First-principles data

Formula, Symmetry, Case, Method, Remark, Result
diamond-cubic C, -, "Na hopping between interstitial positions, q=+1", r²SCAN, -, three-dimensional diffusion barrier 2.00 eV
BeO, P63mc, "In migration by the interstitial mechanism, wurtzite, charge +3", r²SCAN, "In r2SCAN a form with the displaced host atom further from the guest, or the host further rearranged, lies up to 0.2 eV below the lowest compact form", ΔEm for migration in the (0 0 1) plane 2.36 eV; upper-bound migration barrier for 3D percolation 2.41 eV
TiN, Fm-3m, "O migration by the vacancy mechanism, rock-salt, on N's site, paired with a vacancy of N", r²SCAN, -, three-dimensional migration energy 3.31 eV; maximum E_saddle among steps that move the dopant 2.65 eV
α-quartz SiO2, -, "P hopping between interstitial positions, q=-1", HSE06, -, migration energy along [0 0 1] 1.34 eV
Ni2SiO4 olivine, -, "Ni hopping between interstitial positions, ion charge: 2, path: the easiest", HSE06 on a learned potential's paths, -, migration energy barrier 0.87 eV
zinc-blende InP, -, "Cl hopping between interstitial positions, q=+1", HSE06, -, three-dimensional migration energy 1.27 eV
corundum Al2O3, -, "vacancy-mediated O self-diffusion, q=+2", RPA+ on HSE06's orbitals, not checked against measurements, migration energy for a next-nearest-neighbour jump of 2.62 Å 1.97 eV
zinc-blende ZnS, -, "N hopping between interstitial positions, q=-1", r²SCAN, -, three-dimensional migration energy 1.49 eV